We ran PBEsol on monoclinic Al4InGaP4As2 (Cm, monoclinic) (+1.5% axial strain in the [001] direction) and found that its volume is 22 Å³ per atom.
We ran HSE06+D3 on Ga2GeSe (I-42d) and found that its volume is 23 Å³ per atom.
We ran PBEsol on cubic TiCu5 (F-43m, cubic) (+1.5% axial strain in the [110] direction) and found that its volume is 12 Å³ per atom.
When HfZr5C5 (Cm) is calculated with r2SCAN, the volume is 14 Å³ per atom.
When orthorhombic Ga3AlN3P (Imm2, orthorhombic) (Cm ordered phase, 42% dissimilar pairs) is calculated with PBEsol, the volume is 13 Å³ per atom.
We ran r2SCAN+rVV10 on trigonal RbScAu2Sb2 (P-3m1, trigonal) and found that its volume is 27 Å³ per atom.